| formula | symmetry | system | method | result |
|---|---|---|---|---|
| Pbcm PbO (100)/Pnma GeS (100) heterointerface | - | - | r²SCAN+rVV10 with HSE06 band edges | valence offset (film less substrate) -0.46 eV; conduction offset (film less substrate) 0.75 eV |
| EuZnPH | P63mc | - | DFT (r2SCAN) | mean Bader basin volume (Eu) 19.8 Å³; mean Bader basin volume (Zn) 14.8 Å³; mean Bader basin volume (P) 26.7 Å³; mean Bader basin volume (H) 8.6 Å³ |
| CsPbTaO4 | P21/m | - | hybrid DFT (HSE06) | calculated least direct gap 4.36 eV; calculated band gap with spin-orbit coupling 4.10 eV; calculated least direct gap with spin-orbit coupling 4.22 eV |
| C₈H₁₀CdK₂N₂ | C2/c, no. 15 | free holes | r²SCAN + SOC | highest power factor over relaxation time (300 K) 6.4 ×10¹⁰ W/(m K² s); highest power factor over relaxation time (600 K) 8.8 ×10¹⁰ W/(m K² s); highest power factor over relaxation time (900 K) 9.8 ×10¹⁰ W/(m K² s) |
| C₁₄H₂₀O₈ | C2, no. 5 | - | r²SCAN + SOC | valence spin splitting 0.00 meV; conduction spin splitting 0.00 meV |
| F4̄3m BeS (110)/P6₃/m Si₃N₄ (101̄0) heterointerface | - | - | r²SCAN+rVV10 with HSE06 band edges | valence offset (film less substrate) 0.27 eV; conduction offset (film less substrate) -1.44 eV |
| TaRuS4 | Pmn21 | 99Ru Mössbauer spectrum | r²SCAN+rVV10 | mean isomer shift against Ru metal -0.34 mm/s |
| K₃AuSn₄ | Pmmn, no. 59 | neutral gold vacancy defect (VAu), 32-atom cell | DFT (r2SCAN) | calculated gap between filled and empty levels 0.000 eV |
| Ti2FeNiSb2 | R3m | - | DFT (r2SCAN) | largest shear thickness coupling k2 9.1 %; largest clamped film e31f 1.85 C/m²; largest harvesting figure 11.7 GPa |
| KHg₅Cl₁₁ | C2/m, no. 12 | - | r²SCAN+rVV10 | mean Bader basin volume (K) 22.8 Å³; mean Bader basin volume (Hg) 21.8 Å³; mean Bader basin volume (Cl) 29.0 Å³ |
| Ca2HgTe4O10Cl2 | P-1 | - | DFT (r2SCAN) | mean Bader charge (Ca) 1.66 e; mean Bader charge (Hg) 1.06 e; mean Bader charge (Te) 2.33 e; mean Bader charge (Cl) -0.68 e; mean Bader charge (O) -1.24 e |
| RbPbIO₆(101̄0) | P6₃22, no. 182 | outermost layer Pb (out of PbI), subsurface 2 O, 2 O, I (out of PbI) and 2 O | DFT (r2SCAN) | calculated gap at face 0.00 eV |